Simulation summary

- hexagonal Sr₂PdCuSb₂ [P6̄m2, #187]: r2SCAN+rVV10 states at the Fermi level per eV per atom of its element (Sr 4d) 0.13, states at the Fermi level per eV per atom of its element (Pd 4d) 0.25, states at the Fermi level per eV per atom of its element (Cu 3d) 0.099, states at the Fermi level per eV per atom of its element (Sb 5s) 0.012, states at the Fermi level per eV per atom of its element (Sb 5p) 0.35
- tetragonal Hf₄PdGa [P4/mcc, #124]: DFT (r2SCAN) states at the Fermi level per eV per atom of its element (Hf 5d) 0.77, states at the Fermi level per eV per atom of its element (Pd 4d) 0.15, states at the Fermi level per eV per atom of its element (Ga 4s) 0.020, states at the Fermi level per eV per atom of its element (Ga 4p) 0.26